r2SCAN predicts that Ti5S2 (C2/c, No. 15) has an EFG Vzz (S) of 2.62 ×10²¹ V/m², a sulfur electric field gradient (EFG) asymmetry parameter of 0.49, a modulus of the sulfur nuclear quadrupole coupling e²Qq/h of 4.40 MHz and a highest NQR transition frequency for S of 2.29 MHz. r²SCAN+rVV10 and r²SCAN predicts that SrSn2O3 (Pcca, No. 54) has a band center of the strongest IR absorption of 477 1/cm, an integrated molar absorption coefficient of the strongest IR band of 848 km/mol, a total infrared intensity of 3651 km/mol and a highest infrared-active longitudinal optical mode frequency of 567 1/cm.